Calculated properties

Co2 Fe1 Ta2 V1 (C2/m)
functional: r2SCAN+SOC
computed bandgap: 0.00 eV

orthorhombic LaScO<sub>3</sub>, 1s core orbital of oxygen, reference: IrO2, in space group 136
functional: r2SCAN meta-GGA
core-level binding energy referenced to the VBM: 527.36 eV
XPS binding energy shift: -2.64 eV
core-level binding energy shift due to initial-state effects: -4.02 eV
relaxation contribution to the binding energy shift: 1.39 eV

Cl4 Mn1 Na1 Tl1 (P2<sub>1</sub>/m)
functional: r2SCAN+U+rVV10
energy above the hull (EAH): 85 meV atom⁻¹
mass density: 3.74 g/cm3
energy of formation including the spin-orbit interaction: -1.542 eV/atom

Ag1 Au2 Ga2 O6 Sc1 (C2/m)
functional: r2SCAN meta-GGA
shear modulus G: 51 GPa
elastic modulus (E): 139 GPa